Calculated properties

Crystal & Space group & Method & Cell volume V (4 atoms) [Å³] \\
\hline
ZrVB$_{2}$ & P4/mmm, tetragonal & DFT (LDA) & 46.89 \\